DFT results

PBEsol run on Au₂CuIn₂Sn (R3m) finished: density of states within about 0.2 eV of the Fermi energy = 0.355 states/eV per atom
SCAN run on AgCd (Pm-3m), +2.25% biaxial strain in the (001) plane finished: density of states within about 0.2 eV of the Fermi energy = 0.244 states/eV per atom, ⟨vF⟩ = 15.82 10⁵ m/s, average of the two in-plane principal stresses (tension taken as positive) = -0.673 GPa
r2SCAN run on Zr2N (I41/amd), +1.5% biaxial strain in the (001) plane finished: density of states within about 0.2 eV of the Fermi energy = 0.442 states/eV per atom, E_strain = 8.126 meV atom⁻¹, average of the two in-plane principal stresses (tension taken as positive) = 5.049 GPa
LAK run on Y₂ScAl₆ (P6/mmm) finished: density of states within about 0.2 eV of the Fermi energy = 0.348 states/eV per atom
vdW-DF3-opt2 run on NbRh₅In₄ (P4/mmm), (101) face, 11.9 Å film finished: density of states within about 0.2 eV of the Fermi energy = 0.600 states/eV per atom
LDA run on NbCo₂Si (Fm-3m) finished: density of states within about 0.2 eV of the Fermi energy = 1.167 states/eV per atom, ⟨vF⟩ = 1.876 10⁵ m/s, spin polarization P close to the Fermi level = -49.29 %, max. atomic spin moment ms = 0.604 μB
PBEsol run on HfNi₄S₄ (I-42m) finished: density of states within about 0.2 eV of the Fermi energy = 0.813 states/eV per atom
PBEsol run on NiCuIn2Bi4 (P3m1), on the lattice of AuCuIn2Bi4 finished: density of states within about 0.2 eV of the Fermi energy = 0.653 states/eV per atom
HSE06 run on MgNbCu₄ (F-43m) finished: density of states within about 0.2 eV of the Fermi energy = 0.587 states/eV per atom, polycrystalline shear modulus in the Voigt-Reuss-Hill approximation = 51.29 GPa, isotropic Young's modulus in the Voigt–Reuss–Hill (VRH) scheme = 135.4 GPa, c11 = 172.8 GPa, c12 = 102.0 GPa, c44 = 65.77 GPa
r2SCAN run on La₂Ni₂O₃N (Fmmm) finished: density of states within about 0.2 eV of the Fermi energy = 0.260 states/eV per atom, spin polarization P close to the Fermi level = -50.77 %, max. atomic spin moment ms = 0.700 μB
PBEsol run on EuCu₂Si₂ (I4/mmm), (100) face, 4.0 Å film finished: density of states within about 0.2 eV of the Fermi energy = 1.375 states/eV per atom, spin polarization P close to the Fermi level = 56.21 %, max. atomic spin moment ms = 6.586 μB
rMS-RPBEl run on NbZn₆Sn (P4/mmm) finished: density of states within about 0.2 eV of the Fermi energy = 0.389 states/eV per atom
PBEsol run on NaZnSb (P4/nmm) finished: density of states within about 0.2 eV of the Fermi energy = 0.119 states/eV per atom
HSE06 run on Ni2Ge (P-62m) finished: density of states within about 0.2 eV of the Fermi energy = 0.214 states/eV per atom
PBEsol run on AgGa2Ge5 (Fmmm) finished: density of states within about 0.2 eV of the Fermi energy = 0.382 states/eV per atom
HSE06 run on FeCo₃Pt₂Ni₂ (P-4m2), at 4 GPa finished: density of states within about 0.2 eV of the Fermi energy = 0.285 states/eV per atom, spin polarization P close to the Fermi level = -30.80 %, max. atomic spin moment ms = 3.438 μB